Calculated properties

GeIr₂Se₃ [P2₁, #4], element: Ge by r2SCAN+rVV10, harmonic, at constant volume → harmonic heat capacity at 298 K by r2SCAN 138.6 J/(mol K)
stishovite (SiO2) [P42/mnm] by GGA-PBEsol → mean linear thermal expansion coefficient at 300 K 4.189 10⁻⁶/K, mean Grüneisen parameter at 300 K 1.220, heat capacity at constant pressure at 300 K 42.36 J/(mol K), entropy at 298.15 K 24.768 J/(mol K); vs observed: linear thermal expansion coefficient = 8 10⁻⁶/K (stishovite, along a, 291 to 773 K), Grüneisen parameter = 1.35 (stishovite, 298 K), heat capacity = 42.2 J/(mol K) (stishovite, 298 K, assessed from experimental data), standard entropy = 6.13 cal/(mol K) (stishovite, 298 K)